Simulation summary

| Crystal | Symmetry | Theory | Result |
|---|---|---|---|
| orthorhombic Ge6TaZr2 | C222 | vdW-DF3-opt1 | cell volume V 307.9 Å³; number of atoms in the cell 18; volume per atom 17.10 Å³ |
| cubic CoCr4GaS8 | F-43m | MACE-MPA-0 (machine-learned potential) | cell volume V 990.3 Å³; number of atoms in the cell 56; volume per atom 17.68 Å³ |
| hexagonal AsBi2Li4PSr4 | P-6m2 | PET-MAD-S 1.6 (machine-learned potential) | cell volume V 314.8 Å³; number of atoms in the cell 12; volume per atom 26.23 Å³ |
| PbSn | P4/mmm | MACE-MPA-0 (machine-learned potential) | cell volume V (Z = 1) 63.81 Å³ |
| β-quartz O2Si | - | r2SCAN+D3(BJ) | cell volume V 122.2 Å³; number of atoms in the cell 9; volume per atom 13.57 Å³ |
| cubic Cr | Pm-3n | OFR2 | cell volume V (8 atoms) 90.96 Å³ |
| orthorhombic Hf7N4Ti | Imm2 | DFT-r2SCAN | cell volume V 360.0 Å³; number of formula units Z 2; volume per atom 15.00 Å³ |
| tetragonal Al2Pd5Y | I4/mmm | DFT-PBEsol | cell volume V 246.4 Å³; number of formula units Z 2 |